compound, space group, method, volume-specific absorption cross-section σ_abs/V of a small sphere in H₂O (400–700 nm) [μm²/μm³], volume-specific absorption cross-section σ_abs/V of a small sphere in H₂O (700–1350 nm) [μm²/μm³]
Hf8CN4, R-3m, r2SCAN, 17, 5.3
La4BiAs3, Pmmm, r2SCAN+rVV10, 10, 4.7